First-principles data

## I4/mmm In(101) on P63/mmc AgAlO2(10-10)
r2SCAN+rVV10 results
remark: this method failed a lab check: work of separation
work of separation: 0.876 J/m²

## LiInPaBr6 (space group P-31c)
r2SCAN+rVV10 results
distance to the next valence band of its spin: 0.00 eV
distance to the valence top of the other spin: 0.84 eV

## TmBi2O4I (space group P4/mmm)
r2SCAN results
bulk modulus: 76 GPa

## Zn2AuAlSe4 (space group I-42m)
r2SCAN results
net moment: 0.0 μB per atom